Calculated properties

[r2SCAN0] BaTaF7 (space group Pa-3): calculated band gap = 9.45 eV
[DFT-HSE06] FrAgUSe3 (space group Cmcm): calculated band gap = 2.11 eV
[DFT-r2SCAN] NbPd3Ge2 (space group P63/mmc), on the lattice of NbNi3Ge2: calculated band gap = 0.00 eV
[DFT-HSE06] Sr2CrMoO6 (space group P21/c): calculated band gap = 0.85 eV
[PBEsol+DMFT] Y3RuSn3Ge2 (space group P-62m), +1.5% uniaxial strain along [1-100]: calculated band gap = 0.00 eV
[DFT-r2SCAN] Sc6Mg2ON (space group Fm-3m): calculated band gap = 0.00 eV
[DFT-HSE06] Y3O4I (space group P4/mmm): calculated band gap = 2.96 eV
[optB86b-vdW] W2AlC (space group Cm): calculated band gap = 0.00 eV